DFT results

At the r²SCAN+DMFT at 600 K with a fixed double counting level, Co3Ga2Y (P6/mmm, No. 191) shows a change in resistivity ρ on lowering the assumed scattering rate from Γ to Γ/10 of 63 %.
According to r²SCAN+DMFT at 600 K with a fixed double counting, B2FeNi (Pmc21, No. 26) (double counting: fixed, bands: r2scan, kelvin: 600) has a change in resistivity ρ on lowering the assumed scattering rate from Γ to Γ/10 of 24 % and a paramagnetic DMFT electronic thermal conductivity at 600 K of 8.2 W m⁻¹ K⁻¹.
At the r²SCAN+DMFT at 600 K level, O2V (Pbcn, No. 60) (double counting: following, bands: r2scan, kelvin: 600) shows a change in resistivity ρ on lowering the assumed scattering rate from Γ to Γ/10 of 11 % and a paramagnetic DMFT electronic thermal conductivity at 600 K of 2.4 W m⁻¹ K⁻¹.
According to r²SCAN+DMFT at 600 K with a fixed double counting, Co5GeMn6 (Pmmm, No. 47) (double counting: fixed, bands: r2scan, kelvin: 600) has a change in resistivity ρ on lowering the assumed scattering rate from Γ to Γ/10 of 2 %, a thermoelectric power factor S²σ of the paramagnetic phase at 600 K from DMFT of 0.3 μW/(cm K²) and a paramagnetic DMFT electronic thermal conductivity at 600 K of 10.1 W m⁻¹ K⁻¹.